First-principles data

Calculations on Pnma LaAsTe(001) on Pbam Bi2Al4O9(001) with r²SCAN+rVV10 yield an ideal work of separation (W$_{sep}$) of 1.16 J/m2, a closest atomic contact across the interface of 2.26 Å and an interface dipole Δ of 0.34 eV.
Calculations on an indium vacancy in Ag$_2$InBS$_4$ (#82) with HSE (remark: further charges may be stable) yield an ε(1+/1−) − E$_v$ of 0.97 eV, an E$_c$ − ε(1+/1−) of 1.18 eV, an ε(1−/3−) − E$_v$ of 1.22 eV and an E$_c$ − ε(1−/3−) of 0.93 eV.